crystal & space group & system & theory & result \\
\hline
C2O6V & No. 14 & (10-4) face, O-terminated, with O and O beneath, from the bulk band edges & r2SCAN+U & surface electron affinity 6.94 eV \\
Al28V & No. 217 & - & r²SCAN & compression modulus 86 GPa \\